First-principles data

| crystal | symmetry | system | functional | remark | result |
|---|---|---|---|---|---|
| hexagonal Y4ZnN3 | P6_3/mmc, #194 | - | r2SCAN | - | NN Y–N separation 2.38 Å; NN Y–Zn separation 3.14 Å |
| hexagonal tungsten disulphide (WS2) | P-6m2, #187 | substitutional praseodymium impurity at the tungsten site, site 1a at 0 0 0 | r2SCAN+rVV10 with HSE06 band edges | further charges may be stable; 4f levels left out | (0/−1) CTL above the VBM 0.28 eV; (0/−1) CTL below the CBM 1.40 eV |
| TiRu5 | Cmmm | - | HSE06 | - | lowest optical-branch frequency at the BZ center (negative for an imaginary mode) 92.78 1/cm |
| tetragonal Rb3AuI2 | I4/mmm, #139 | - | HSE06 | - | cell volume per atom 50.0 A^3/atom |
| rhombohedral strontium zirconium oxide (SrZrO3) | R-3m, #166 | - | r2SCAN | - | ΔE vs. competing phases 310 meV/atom |
| monoclinic KTlV2O6 | C2/c, #15 | - | r2SCAN | - | zz component of the K electric-field-gradient tensor in its principal axis system 0.84 ×10²¹ V/m²; asymmetry parameter η of the K EFG tensor 0.93; abs(CQ) for K 1.23 MHz; maximum potassium nuclear quadrupole resonance (NQR) frequency 0.698 MHz; zz component of the Tl electric-field-gradient tensor in its principal axis system 8.60 ×10²¹ V/m²; asymmetry parameter η of the Tl EFG tensor 0.88 |
| tetragonal Sc2IrGe2 | P4/mbm, #127 | 193Ir Mössbauer spectrum | r2SCAN | - | isomer shift at Ir nuclei with respect to a metallic Ir absorber -0.35 mm/s |
| rhombohedral Sr3SmRhO6 | R-3c, #167 | at 300 K | r2SCAN | - | phonon frequency at which cumulative κ_lat reaches 50% of the total 65 1/cm; phonon frequency at which cumulative κ_lat reaches 90% of the total 169 1/cm |
| rhombohedral La4Zn2Ga | R-3m, #166 | - | r2SCAN | - | ⟨q_Bader⟩(La) 0.99 e; ⟨q_Bader⟩(Zn) -1.37 e; ⟨q_Bader⟩(Ga) -1.21 e |
| triclinic C12H20Cl2N2OPt | P-1, #2 | - | HSE06 | - | calculated lowest direct bandgap 4.20 eV; calculated Eg^SOC 4.15 eV; calculated direct band gap with SOC 4.16 eV |
| tetragonal ThCu2Ge2 | I4/mmm, #139 | - | r2SCAN | - | abs(CQ) for Cu 7.43 MHz; maximum copper nuclear quadrupole resonance (NQR) frequency 3.72 MHz; zz component of the Ge electric-field-gradient tensor in its principal axis system 9.77 ×10²¹ V/m²; asymmetry parameter η of the Ge EFG tensor 0.00; abs(CQ) for Ge 46.3 MHz; maximum germanium nuclear quadrupole resonance (NQR) frequency 7.72 MHz |
| BiAsO3 | P21/c | - | r2SCAN+D4 | - | ΔHf -1.38 eV atom⁻¹ |